InBaTeO$_{6}$ (No. 149) by MS0 -> DOS near E$_{F}$ (about ±0.2 eV) 1.020 states/eV per atom
V3Mn2Ru (P4/mmm) by DFT-r2SCAN -> main component V$_{zz}$ of the EFG tensor at Mn -0.20 ×10²¹ V/m², η of the EFG at Mn 0.00, size of the Mn NMR quadrupolar coupling C$_{Q}$ 1.62 MHz, maximum manganese nuclear quadrupole resonance (NQR) frequency 0.487 MHz, main component V$_{zz}$ of the EFG tensor at Ru 2.33 ×10²¹ V/m², η of the EFG at Ru 0.00
HgInIBr4 (C2/m) by r2SCAN+rVV10 -> energy above the convex hull 104 meV per atom, cohesive energy per atom 2.20 eV atom⁻¹, ρ$_{calc}$ 4.30 g cm⁻³, ΔE$_{f}$ with SOC -0.657 eV atom⁻¹
KSr$_{3}$C$_{4}$O$_{12}$ (No. 155) by DFT-HSE06 -> theoretical E$_{g}$ (one spin channel) 6.30 eV
CuAu (Pmma) by DFT-r2SCAN -> orbital-resolved DOS at E$_{F}$ for Cu 3d (eV⁻¹ per Cu atom) 0.10, orbital-resolved DOS at E$_{F}$ for Au 5d (eV⁻¹ per Au atom) 0.092
Al$_{3}$Zr$_{5}$Y (No. 193) by DFT-r2SCAN -> orbital-resolved DOS at E$_{F}$ for Y 4d (eV⁻¹ per Y atom) 0.96, orbital-resolved DOS at E$_{F}$ for Zr 4d (eV⁻¹ per Zr atom) 0.96, orbital-resolved DOS at E$_{F}$ for Al 3p (eV⁻¹ per Al atom) 0.20
AlInPd$_{2}$Ba (No. 129) by mBEEF (remark: doubtful) -> DOS near E$_{F}$ (about ±0.2 eV) 0.578 states/eV per atom
Sc$_{11}$Ge$_{10}$ (No. 139) by DFT-r2SCAN -> shear modulus μ 57.1 GPa, E-modulus 142 GPa, Poisson's ratio σ 0.24, ρ$_{calc}$ 5.02 g cm⁻³, hydrostatic bulk modulus 91.2 GPa, universal anisotropy 0.09
InCuY$_{2}$ (No. 225) by DFT-r2SCAN -> free-carrier plasma frequency 2.94 eV, √⟨v_F²⟩ 3.54 ×10⁵ m/s, λ × ρ$_{0}$ 21.1 ×10⁻¹⁶ Ω m²
Ba2PtAu (P21/m) by DFT-r2SCAN -> orbital-resolved DOS at E$_{F}$ for Ba 5d (eV⁻¹ per Ba atom) 0.69, orbital-resolved DOS at E$_{F}$ for Pt 5d (eV⁻¹ per Pt atom) 0.11, orbital-resolved DOS at E$_{F}$ for Au 5d (eV⁻¹ per Au atom) 0.032
Te$_{2}$Se (No. 186) by HSE06 + SOC -> undoped electrical conductivity over relaxation time along the a axis at 300 K 0.00096 ×10¹⁸ per Ω m s, undoped electrical conductivity over relaxation time along the a axis at 600 K 0.16 ×10¹⁸ per Ω m s, undoped electrical conductivity over relaxation time along the a axis at 900 K 1.1 ×10¹⁸ per Ω m s, intrinsic c-axis conductivity per unit relaxation time (σ$_{c}$/τ) at T = 300 K 0.00058 ×10¹⁸ per Ω m s, intrinsic c-axis conductivity per unit relaxation time (σ$_{c}$/τ) at T = 600 K 0.084 ×10¹⁸ per Ω m s, intrinsic c-axis conductivity per unit relaxation time (σ$_{c}$/τ) at T = 900 K 0.57 ×10¹⁸ per Ω m s
Ga3Al2P4As (R3m) by optPBE-vdW -> formation energy -0.53 eV atom⁻¹